| Crystal | Symmetry | Theory | Result |
|---|---|---|---|
| AlLiC | P6₃/mmc, No. 194 | GGA-PBEsol | unit cell volume (6 atoms) 69.91 Å³ |
| AuLaGe | P6₃mc, No. 186 | GGA-PBE | unit cell volume (6 atoms) 144.5 Å³ |
| FeP3 | P-1 | r²SCAN | unit cell volume 219.5 Å³; number of atoms in the cell 16 |
| Y2MoN3 | P-1 | r²SCAN | unit cell volume (24 atoms) 306.5 Å³ |
| RuCu₃Cl₂F₆ | C2/m, No. 12 | r²SCAN | unit cell volume 348.0 Å³; number of formula units Z 2 |
| RhAgW₂ | Pmm2, No. 25 | r²SCAN+SOC | unit cell volume (4 atoms) 61.28 Å³; volume per atom 15.32 Å³ |
| HfVTi2O8 | P422 | MACE-MPA-0 (machine-learned potential) | unit cell volume (Z = 1) 120.6 Å³; volume per atom 10.05 Å³ |
| RbAuSe₂O₈ | C2/m, No. 12 | r²SCAN | unit cell volume (24 atoms) 379.9 Å³ |